B2F8V (space group C2/m)
functional: r2SCAN+U+rVV10
isochoric specific heat capacity (298 K): 0.829 J/(g K)

Ba5SrO6 (space group C2/m)
functional: r2SCAN
isochoric specific heat capacity (298 K): 0.321 J/(g K)

CaMo2O8Y (space group I-4)
functional: r2SCAN+U
isochoric specific heat capacity (298 K): 0.505 J/(g K)

K2CoSe2 (space group Ibam)
functional: r2SCAN+rVV10
isochoric specific heat capacity (298 K): 0.407 J/(g K)